First-principles data

[r2SCAN + SOC] Pt5AlP (space group P4/mmm, tetragonal) (remark: The undoped crystal's own electrons and holes change the coefficient by 10 μV/K or more up to 10²⁰ per cm³ at 300 K, up to 10²¹ at 600 K and up to 10²¹ at 900 K, and the second set's often at heavier doping and lower temperature too. Those values, of which some even have their sign reversed, hang on the overlap, and on giving electrons and holes the same relaxation time. r2SCAN can close a real gap. HSE06 gives these bands no gap): intrinsic a-axis conductivity per unit relaxation time (σa/τ) at T = 300 K = 150 ×10¹⁸ per Ω m s, intrinsic a-axis conductivity per unit relaxation time (σa/τ) at T = 600 K = 150 ×10¹⁸ per Ω m s, intrinsic a-axis conductivity per unit relaxation time (σa/τ) at T = 900 K = 160 ×10¹⁸ per Ω m s, intrinsic electrical conductivity in the c direction divided by the relaxation time at 300 K = 220 ×10¹⁸ per Ω m s, intrinsic electrical conductivity in the c direction divided by the relaxation time at 600 K = 220 ×10¹⁸ per Ω m s, intrinsic electrical conductivity in the c direction divided by the relaxation time at 900 K = 220 ×10¹⁸ per Ω m s
[r2SCAN + SOC] SnS (space group Cmcm) (remark: The undoped crystal's own electrons and holes change the coefficient by 10 μV/K or more up to 10¹⁹ per cm³ at 900 K, and the second set's often at heavier doping and lower temperature too. Those values hang on the gap, and on giving electrons and holes the same relaxation time. r2SCAN usually makes a gap too narrow. HSE06 gives these bands a gap of 1.31 eV): ratio of electrical conductivity to relaxation time at 600 K without doping = 0.0013 ×10¹⁸ per Ω m s, ratio of electrical conductivity to relaxation time at 900 K without doping = 0.043 ×10¹⁸ per Ω m s
[r2SCAN + SOC] Y6PdBr10 (space group P-1, triclinic) (remark: The undoped crystal's own electrons and holes change the coefficient by 10 μV/K or more up to 10¹⁹ per cm³ at 600 K and up to 10²⁰ at 900 K, and the second set's often at heavier doping and lower temperature too. Those values, of which some even have their sign reversed, hang on the gap, and on giving electrons and holes the same relaxation time. r2SCAN usually makes a gap too narrow. HSE06 gives these bands a gap of 0.72 eV): ratio of electrical conductivity to relaxation time at 300 K without doping = 0.00037 ×10¹⁸ per Ω m s, ratio of electrical conductivity to relaxation time at 600 K without doping = 0.093 ×10¹⁸ per Ω m s, ratio of electrical conductivity to relaxation time at 900 K without doping = 0.71 ×10¹⁸ per Ω m s
[HSE06 + SOC] Pd5ZnSe (space group P4/mmm, tetragonal): ratio of electrical conductivity to relaxation time at 300 K without doping = 190 ×10¹⁸ per Ω m s, ratio of electrical conductivity to relaxation time at 600 K without doping = 190 ×10¹⁸ per Ω m s, ratio of electrical conductivity to relaxation time at 900 K without doping = 200 ×10¹⁸ per Ω m s
[HSE06 + SOC] Y2ZnS4 thiospinel: ratio of electrical conductivity to relaxation time at 900 K without doping = 0.00029 ×10¹⁸ per Ω m s
[r2SCAN + SOC] LaZnPO (space group P4/nmm, tetragonal) (remark: The undoped crystal's own electrons and holes change the coefficient by 10 μV/K or more up to 10¹⁸ per cm³ at 900 K, and the second set's often at heavier doping and lower temperature too. Those values hang on the gap, and on giving electrons and holes the same relaxation time. r2SCAN usually makes a gap too narrow. HSE06 gives these bands a gap of 1.40 eV): ratio of electrical conductivity to relaxation time at 600 K without doping = 0.0011 ×10¹⁸ per Ω m s, ratio of electrical conductivity to relaxation time at 900 K without doping = 0.035 ×10¹⁸ per Ω m s
[r2SCAN + SOC] AgAlTeSe (space group Cc, monoclinic): undoped electrical conductivity over relaxation time along the best-conducting direction at 900 K = 0.00021 ×10¹⁸ per Ω m s, undoped conductivity-to-relaxation-time ratio in the second most conductive principal direction at 900 K = 0.00020 ×10¹⁸ per Ω m s, electrical conductivity divided by relaxation time (undoped, third-best conducting axis, 900 K) = 0.00020 ×10¹⁸ per Ω m s
[r2SCAN + SOC] AgBi2CuO2Se2 (space group P-4m2, tetragonal) (remark: The undoped crystal's own electrons and holes change the coefficient by 10 μV/K or more up to 10¹⁹ per cm³ at 600 K and up to 10²⁰ at 900 K, and the second set's often at heavier doping and lower temperature too. Those values, of which some even have their sign reversed, hang on the gap, and on giving electrons and holes the same relaxation time. r2SCAN usually makes a gap too narrow. HSE06 gives these bands a gap of 0.83 eV): intrinsic a-axis conductivity per unit relaxation time (σa/τ) at T = 300 K = 0.0015 ×10¹⁸ per Ω m s, intrinsic a-axis conductivity per unit relaxation time (σa/τ) at T = 600 K = 0.23 ×10¹⁸ per Ω m s, intrinsic a-axis conductivity per unit relaxation time (σa/τ) at T = 900 K = 1.5 ×10¹⁸ per Ω m s, intrinsic electrical conductivity in the c direction divided by the relaxation time at 300 K = 0.00064 ×10¹⁸ per Ω m s, intrinsic electrical conductivity in the c direction divided by the relaxation time at 600 K = 0.068 ×10¹⁸ per Ω m s, intrinsic electrical conductivity in the c direction divided by the relaxation time at 900 K = 0.32 ×10¹⁸ per Ω m s
[HSE06 + SOC] SrB6 (space group Pm-3m, cubic): ratio of electrical conductivity to relaxation time at 300 K without doping = 0.0011 ×10¹⁸ per Ω m s, ratio of electrical conductivity to relaxation time at 600 K without doping = 0.16 ×10¹⁸ per Ω m s, ratio of electrical conductivity to relaxation time at 900 K without doping = 1.1 ×10¹⁸ per Ω m s
[r2SCAN + SOC] K3SbSe4 (space group R3c, rhombohedral): ratio of electrical conductivity to relaxation time at 900 K without doping = 0.00012 ×10¹⁸ per Ω m s
[HSE06 + SOC] Ag2ZnSnTe3S (space group Cm, monoclinic): electrical conductivity divided by relaxation time (undoped, third-best conducting axis, 300 K) = 0.00027 ×10¹⁸ per Ω m s, electrical conductivity divided by relaxation time (undoped, third-best conducting axis, 600 K) = 0.040 ×10¹⁸ per Ω m s, electrical conductivity divided by relaxation time (undoped, third-best conducting axis, 900 K) = 0.29 ×10¹⁸ per Ω m s
[r2SCAN + SOC] CdZn3Se4 (space group P-4m2): intrinsic a-axis conductivity per unit relaxation time (σa/τ) at T = 900 K = 0.00051 ×10¹⁸ per Ω m s, intrinsic electrical conductivity in the c direction divided by the relaxation time at 900 K = 0.00049 ×10¹⁸ per Ω m s
[HSE06 + SOC] BaGaSnH (space group P3m1, trigonal): intrinsic a-axis conductivity per unit relaxation time (σa/τ) at T = 600 K = 0.0055 ×10¹⁸ per Ω m s, intrinsic a-axis conductivity per unit relaxation time (σa/τ) at T = 900 K = 0.11 ×10¹⁸ per Ω m s, intrinsic electrical conductivity in the c direction divided by the relaxation time at 600 K = 0.00088 ×10¹⁸ per Ω m s, intrinsic electrical conductivity in the c direction divided by the relaxation time at 900 K = 0.021 ×10¹⁸ per Ω m s
[HSE06 + SOC] In4P6N12S (space group Cm, monoclinic): ratio of electrical conductivity to relaxation time at 900 K without doping = 0.00064 ×10¹⁸ per Ω m s
[r2SCAN + SOC] Cu6TaNbS8 (space group P-4m2, tetragonal): ratio of electrical conductivity to relaxation time at 900 K without doping = 0.00010 ×10¹⁸ per Ω m s
[r2SCAN + SOC] Cu2HgSiS4 (space group I-42m, tetragonal) (remark: The undoped crystal's own electrons and holes change the coefficient by 10 μV/K or more up to 10¹⁸ per cm³ at 600 K and up to 10¹⁹ at 900 K, and the second set's often at heavier doping and lower temperature too. Those values, of which some even have their sign reversed, hang on the gap, and on giving electrons and holes the same relaxation time. r2SCAN usually makes a gap too narrow. HSE06 gives these bands a gap of 1.56 eV): ratio of electrical conductivity to relaxation time at 600 K without doping = 0.0098 ×10¹⁸ per Ω m s, ratio of electrical conductivity to relaxation time at 900 K without doping = 0.17 ×10¹⁸ per Ω m s
[HSE06 + SOC] LuHCl (space group R-3m, rhombohedral): intrinsic a-axis conductivity per unit relaxation time (σa/τ) at T = 300 K = 77 ×10¹⁸ per Ω m s, intrinsic a-axis conductivity per unit relaxation time (σa/τ) at T = 600 K = 79 ×10¹⁸ per Ω m s, intrinsic a-axis conductivity per unit relaxation time (σa/τ) at T = 900 K = 82 ×10¹⁸ per Ω m s, intrinsic electrical conductivity in the c direction divided by the relaxation time at 300 K = 3.3 ×10¹⁸ per Ω m s, intrinsic electrical conductivity in the c direction divided by the relaxation time at 600 K = 2.5 ×10¹⁸ per Ω m s, intrinsic electrical conductivity in the c direction divided by the relaxation time at 900 K = 2.0 ×10¹⁸ per Ω m s
[r2SCAN + SOC] Ba2Ca2As2O (space group I4/mmm, tetragonal) (remark: The undoped crystal's own electrons and holes change the coefficient by 10 μV/K or more up to 10¹⁸ per cm³ at 900 K, and the second set's often at heavier doping and lower temperature too. Those values hang on the gap, and on giving electrons and holes the same relaxation time. r2SCAN usually makes a gap too narrow. HSE06 gives these bands a gap of 0.97 eV): ratio of electrical conductivity to relaxation time at 600 K without doping = 0.0037 ×10¹⁸ per Ω m s, ratio of electrical conductivity to relaxation time at 900 K without doping = 0.064 ×10¹⁸ per Ω m s
[HSE06 + SOC] Al2Te5 (space group I4/m, tetragonal): ratio of electrical conductivity to relaxation time at 900 K without doping = 0.00077 ×10¹⁸ per Ω m s
[HSE06 + SOC] CsCl-type RuSi (space group Pm-3m, cubic): ratio of electrical conductivity to relaxation time at 300 K without doping = 740 ×10¹⁸ per Ω m s, ratio of electrical conductivity to relaxation time at 600 K without doping = 730 ×10¹⁸ per Ω m s, ratio of electrical conductivity to relaxation time at 900 K without doping = 730 ×10¹⁸ per Ω m s
[r2SCAN + SOC] AgCuIn2S4 (space group I-4, tetragonal) (remark: The undoped crystal's own electrons and holes change the coefficient by 10 μV/K or more up to 10¹⁹ per cm³ at 600 K and up to 10¹⁹ at 900 K, and the second set's often at heavier doping and lower temperature too. Those values, of which some even have their sign reversed, hang on the gap, and on giving electrons and holes the same relaxation time. r2SCAN usually makes a gap too narrow. HSE06 gives these bands a gap of 1.26 eV): intrinsic a-axis conductivity per unit relaxation time (σa/τ) at T = 300 K = 0.00036 ×10¹⁸ per Ω m s, intrinsic a-axis conductivity per unit relaxation time (σa/τ) at T = 600 K = 0.076 ×10¹⁸ per Ω m s, intrinsic a-axis conductivity per unit relaxation time (σa/τ) at T = 900 K = 0.56 ×10¹⁸ per Ω m s, intrinsic electrical conductivity in the c direction divided by the relaxation time at 300 K = 0.00039 ×10¹⁸ per Ω m s, intrinsic electrical conductivity in the c direction divided by the relaxation time at 600 K = 0.079 ×10¹⁸ per Ω m s, intrinsic electrical conductivity in the c direction divided by the relaxation time at 900 K = 0.58 ×10¹⁸ per Ω m s
[r2SCAN + SOC] SnGeS3 (space group P21/c, monoclinic): ratio of electrical conductivity to relaxation time at 900 K without doping = 0.00027 ×10¹⁸ per Ω m s
[HSE06 + SOC] Cu2ZnSnS4 (space group I-42m): ratio of electrical conductivity to relaxation time at 600 K without doping = 6.4e-05 ×10¹⁸ per Ω m s, ratio of electrical conductivity to relaxation time at 900 K without doping = 0.0052 ×10¹⁸ per Ω m s
[HSE06 + SOC] cubic inverse perovskite Ca3GeO: ratio of electrical conductivity to relaxation time at 300 K without doping = 0.00030 ×10¹⁸ per Ω m s, ratio of electrical conductivity to relaxation time at 600 K without doping = 0.058 ×10¹⁸ per Ω m s, ratio of electrical conductivity to relaxation time at 900 K without doping = 0.44 ×10¹⁸ per Ω m s
[r2SCAN + SOC] HgCd2Te2Se (space group Cmc21) (remark: The undoped crystal's own electrons and holes change the coefficient by 10 μV/K or more up to 10¹⁸ per cm³ at 600 K and up to 10¹⁹ at 900 K, and the second set's often at heavier doping and lower temperature too. Those values, of which some even have their sign reversed, hang on the gap, and on giving electrons and holes the same relaxation time. r2SCAN usually makes a gap too narrow. HSE06 gives these bands a gap of 0.78 eV): ratio of electrical conductivity to relaxation time at 300 K without doping = 0.00024 ×10¹⁸ per Ω m s, ratio of electrical conductivity to relaxation time at 600 K without doping = 0.046 ×10¹⁸ per Ω m s, ratio of electrical conductivity to relaxation time at 900 K without doping = 0.32 ×10¹⁸ per Ω m s
[r2SCAN + SOC] HfGeTe4 (space group Cmc21, orthorhombic) (remark: The undoped crystal's own electrons and holes change the coefficient by 10 μV/K or more up to 10¹⁸ per cm³ at 600 K and up to 10¹⁹ at 900 K, and the second set's often at heavier doping and lower temperature too. Those values hang on the gap, and on giving electrons and holes the same relaxation time. r2SCAN usually makes a gap too narrow. HSE06 gives these bands a gap of 0.64 eV): intrinsic a-axis conductivity per unit relaxation time (σa/τ) at T = 300 K = 0.00058 ×10¹⁸ per Ω m s, intrinsic a-axis conductivity per unit relaxation time (σa/τ) at T = 600 K = 0.091 ×10¹⁸ per Ω m s, intrinsic a-axis conductivity per unit relaxation time (σa/τ) at T = 900 K = 0.69 ×10¹⁸ per Ω m s, σbb/τ at zero doping and T = 300 K = 0.00039 ×10¹⁸ per Ω m s, σbb/τ at zero doping and T = 600 K = 0.053 ×10¹⁸ per Ω m s, σbb/τ at zero doping and T = 900 K = 0.33 ×10¹⁸ per Ω m s
[r2SCAN + SOC] PdGeSeS2 (space group C2/m, monoclinic) (remark: The undoped crystal's own electrons and holes change the coefficient by 10 μV/K or more up to 10¹⁸ per cm³ at 900 K, and the second set's often at heavier doping and lower temperature too. Those values hang on the gap, and on giving electrons and holes the same relaxation time. r2SCAN usually makes a gap too narrow): ratio of electrical conductivity to relaxation time at 600 K without doping = 3.6e-05 ×10¹⁸ per Ω m s, ratio of electrical conductivity to relaxation time at 900 K without doping = 0.0040 ×10¹⁸ per Ω m s
[r2SCAN + SOC] ScHCl (space group R-3m, rhombohedral) (remark: The undoped crystal's own electrons and holes change the coefficient by 10 μV/K or more up to 10²⁰ per cm³ at 300 K, up to 10²¹ at 600 K and up to 10²¹ at 900 K, and the second set's often at heavier doping and lower temperature too. Those values, of which some even have their sign reversed, hang on the overlap, and on giving electrons and holes the same relaxation time. r2SCAN can close a real gap. HSE06 gives these bands no gap): ratio of electrical conductivity to relaxation time at 300 K without doping = 38 ×10¹⁸ per Ω m s, ratio of electrical conductivity to relaxation time at 600 K without doping = 40 ×10¹⁸ per Ω m s, ratio of electrical conductivity to relaxation time at 900 K without doping = 42 ×10¹⁸ per Ω m s
[HSE06 + SOC] AgCdAlTe3 (space group Cm, monoclinic): ratio of electrical conductivity to relaxation time at 600 K without doping = 2.3e-05 ×10¹⁸ per Ω m s, ratio of electrical conductivity to relaxation time at 900 K without doping = 0.0024 ×10¹⁸ per Ω m s
[r2SCAN + SOC] hexagonal DyH3 (remark: The undoped crystal's own electrons and holes change the coefficient by 10 μV/K or more up to 10¹⁹ per cm³ at 300 K, up to 10¹⁹ at 600 K and up to 10²⁰ at 900 K, and the second set's often at heavier doping and lower temperature too. Those values hang on the gap, and on giving electrons and holes the same relaxation time. r2SCAN can close a real gap. In the DFT code and without spin-orbit coupling, HSE06 gives these bands a gap of 0.22 eV): intrinsic a-axis conductivity per unit relaxation time (σa/τ) at T = 300 K = 1.3 ×10¹⁸ per Ω m s, intrinsic a-axis conductivity per unit relaxation time (σa/τ) at T = 600 K = 2.6 ×10¹⁸ per Ω m s, intrinsic a-axis conductivity per unit relaxation time (σa/τ) at T = 900 K = 4.3 ×10¹⁸ per Ω m s, intrinsic electrical conductivity in the c direction divided by the relaxation time at 300 K = 1.3 ×10¹⁸ per Ω m s, intrinsic electrical conductivity in the c direction divided by the relaxation time at 600 K = 2.7 ×10¹⁸ per Ω m s, intrinsic electrical conductivity in the c direction divided by the relaxation time at 900 K = 4.4 ×10¹⁸ per Ω m s
[HSE06 + SOC] BaCdSbF (space group P4/nmm, tetragonal): ratio of electrical conductivity to relaxation time at 600 K without doping = 0.0097 ×10¹⁸ per Ω m s, ratio of electrical conductivity to relaxation time at 900 K without doping = 0.14 ×10¹⁸ per Ω m s
[r2SCAN + SOC] Ca3Al2Si2 (space group Immm, orthorhombic) (remark: The undoped crystal's own electrons and holes change the coefficient by 10 μV/K or more up to 10²¹ per cm³ at 300 K, up to 10²¹ at 600 K and up to 10²¹ at 900 K, and the second set's often at heavier doping and lower temperature too. Those values, of which some even have their sign reversed, hang on the overlap, and on giving electrons and holes the same relaxation time. r2SCAN can close a real gap. HSE06 gives these bands no gap): intrinsic a-axis conductivity per unit relaxation time (σa/τ) at T = 300 K = 210 ×10¹⁸ per Ω m s, intrinsic a-axis conductivity per unit relaxation time (σa/τ) at T = 600 K = 210 ×10¹⁸ per Ω m s, intrinsic a-axis conductivity per unit relaxation time (σa/τ) at T = 900 K = 210 ×10¹⁸ per Ω m s, σbb/τ at zero doping and T = 300 K = 190 ×10¹⁸ per Ω m s, σbb/τ at zero doping and T = 600 K = 190 ×10¹⁸ per Ω m s, σbb/τ at zero doping and T = 900 K = 190 ×10¹⁸ per Ω m s